DFT results

| Formula | Space group | Method | Remark | Result |
|---|---|---|---|---|
| Ti3Sm3O8Se2 | #11 | DFT-HSE06 | 4f moments left out | magnitude of the largest Ti magnetic moment within atomic spheres 0.64 Bohr magnetons |
| Rb2CrI6 | Fm-3m | DFT-HSE06 | - | magnitude of the largest Cr magnetic moment within atomic spheres 3.14 Bohr magnetons |
| SrRhOsO6 (strontium rhodium osmium oxide) | #149 | DFT-HSE06 | - | magnitude of the largest Os magnetic moment within atomic spheres 0.51 Bohr magnetons |
| La3Ti4O12 (lanthanum titanium oxide) | #38 | DFT-HSE06 | - | magnitude of the largest Ti magnetic moment within atomic spheres 0.17 Bohr magnetons |
| Ag2Mn3V3O12 | C2/c | DFT-HSE06 | - | magnitude of the largest Mn magnetic moment within atomic spheres 4.24 Bohr magnetons; magnitude of the largest V magnetic moment within atomic spheres 0.16 Bohr magnetons |
| Fe2PaHfO8 (iron protactinium hafnium oxide) | #119 | DFT-HSE06 | - | magnitude of the largest Fe magnetic moment within atomic spheres 3.66 Bohr magnetons |
| AlMoO4 | Cmmm | DFT-HSE06 | - | magnitude of the largest Mo magnetic moment within atomic spheres 0.48 Bohr magnetons |
| CuCoF4 (copper cobalt fluoride) | #65 | DFT-HSE06 | - | magnitude of the largest Co magnetic moment within atomic spheres 2.63 Bohr magnetons; magnitude of the largest Cu magnetic moment within atomic spheres 0.83 Bohr magnetons |